Simulation summary

* trigonal ScRh3Al2 [P-3m1]: DFT-r2SCAN electric field gradient (EFG) V_zz at scandium nuclei 0.01 ×10²¹ V/m²
* tetragonal Sc2Mn3RhSi4 [P-4m2]: DFT-r2SCAN electric field gradient (EFG) V_zz at scandium nuclei -1.33 ×10²¹ V/m², scandium electric field gradient (EFG) asymmetry parameter 0.15, magnitude of the Sc quadrupole coupling constant 7.10 MHz, highest nuclear quadrupole resonance frequency of scandium 1.52 MHz, electric field gradient (EFG) V_zz at rhodium nuclei 4.06 ×10²¹ V/m², rhodium electric field gradient (EFG) asymmetry parameter 0.00
* monoclinic CsTlCdSe2 [C2/m]: r2SCAN+rVV10 electric field gradient (EFG) V_zz at cesium nuclei -4.22 ×10²¹ V/m², cesium electric field gradient (EFG) asymmetry parameter 0.65, magnitude of the Cs quadrupole coupling constant 0.350 MHz, highest nuclear quadrupole resonance frequency of cesium 0.072 MHz, electric field gradient (EFG) V_zz at thallium nuclei -12.5 ×10²¹ V/m², thallium electric field gradient (EFG) asymmetry parameter 0.72
* tetragonal La5AuGa2 [I4/mcm]: DFT-r2SCAN electric field gradient (EFG) V_zz at gallium nuclei 1.25 ×10²¹ V/m², gallium electric field gradient (EFG) asymmetry parameter 0.58, magnitude of the Ga quadrupole coupling constant 5.19 MHz, highest nuclear quadrupole resonance frequency of gallium 2.74 MHz
* monoclinic Nd2MgSnO6 [P21/c]: DFT-r2SCAN electric field gradient (EFG) V_zz at magnesium nuclei 0.181 ×10²¹ V/m², magnesium electric field gradient (EFG) asymmetry parameter 0.73, magnitude of the Mg quadrupole coupling constant 0.873 MHz, highest nuclear quadrupole resonance frequency of magnesium 0.241 MHz, electric field gradient (EFG) V_zz at tin nuclei -2.04 ×10²¹ V/m², tin electric field gradient (EFG) asymmetry parameter 0.69
* monoclinic Nb2AuZn [P21/m]: DFT-r2SCAN electric field gradient (EFG) V_zz at zinc nuclei -1.01 ×10²¹ V/m², zinc electric field gradient (EFG) asymmetry parameter 0.94, magnitude of the Zn quadrupole coupling constant 2.97 MHz, highest nuclear quadrupole resonance frequency of zinc 0.792 MHz
* orthorhombic CaPd [Pnma]: DFT-r2SCAN electric field gradient (EFG) V_zz at calcium nuclei -1.64 ×10²¹ V/m², calcium electric field gradient (EFG) asymmetry parameter 0.51, magnitude of the Ca quadrupole coupling constant 1.62 MHz, highest nuclear quadrupole resonance frequency of calcium 0.337 MHz, electric field gradient (EFG) V_zz at palladium nuclei 4.56 ×10²¹ V/m², palladium electric field gradient (EFG) asymmetry parameter 0.59
* orthorhombic Cs2VF6 [Immm]: r2SCAN+U electric field gradient (EFG) V_zz at cesium nuclei -0.85 ×10²¹ V/m², cesium electric field gradient (EFG) asymmetry parameter 0.34, magnitude of the Cs quadrupole coupling constant 0.070 MHz, highest nuclear quadrupole resonance frequency of cesium 0.015 MHz, electric field gradient (EFG) V_zz at vanadium nuclei 11.2 ×10²¹ V/m², vanadium electric field gradient (EFG) asymmetry parameter 0.14
* orthorhombic SrLaMg6 [Amm2]: DFT-r2SCAN electric field gradient (EFG) V_zz at strontium nuclei -2.27 ×10²¹ V/m², strontium electric field gradient (EFG) asymmetry parameter 0.32, magnitude of the Sr quadrupole coupling constant 16.8 MHz, highest nuclear quadrupole resonance frequency of strontium 2.77 MHz, electric field gradient (EFG) V_zz at lanthanum nuclei 4.61 ×10²¹ V/m², lanthanum electric field gradient (EFG) asymmetry parameter 0.14
* triclinic Ra2CuMn(P2O7)2 [P1]: r2SCAN+U electric field gradient (EFG) V_zz at copper nuclei -17.5 ×10²¹ V/m², copper electric field gradient (EFG) asymmetry parameter 0.07, magnitude of the Cu quadrupole coupling constant 93.0 MHz, highest nuclear quadrupole resonance frequency of copper 46.6 MHz, electric field gradient (EFG) V_zz at manganese nuclei 7.47 ×10²¹ V/m², manganese electric field gradient (EFG) asymmetry parameter 0.20
* Sc2Pt2Zn [P4/mbm]: DFT-r2SCAN electric field gradient (EFG) V_zz at scandium nuclei 3.35 ×10²¹ V/m², scandium electric field gradient (EFG) asymmetry parameter 0.08, magnitude of the Sc quadrupole coupling constant 17.8 MHz, highest nuclear quadrupole resonance frequency of scandium 3.82 MHz, electric field gradient (EFG) V_zz at zinc nuclei 7.50 ×10²¹ V/m², zinc electric field gradient (EFG) asymmetry parameter 0.00
* monoclinic La6CoAu2N [P21/c]: DFT-r2SCAN electric field gradient (EFG) V_zz at cobalt nuclei -3.41 ×10²¹ V/m², cobalt electric field gradient (EFG) asymmetry parameter 0.32, magnitude of the Co quadrupole coupling constant 34.6 MHz, highest nuclear quadrupole resonance frequency of cobalt 7.35 MHz, electric field gradient (EFG) V_zz at nitrogen nuclei -0.30 ×10²¹ V/m², nitrogen electric field gradient (EFG) asymmetry parameter 0.38